## B-tantalum pentoxide, P_O, on the 8f position with (x, y, z) = (0.11, 0.45, 0.97)
HSE06 results
remark: further charges may be stable
transition level above valence band (+3/-1): 3.77 eV
transition level below conduction band (+3/-1): 0.93 eV

## KLiS (No. 129)
r²SCAN+rVV10 results
computed band gap: 3.75 eV

## Cu2AuF6 (No. 15)
r2SCAN results
energy of formation: -1.46 eV per atom

## Cr2S2IBr (No. 25)
r²SCAN+rVV10 results
magnetisation: 0.49 T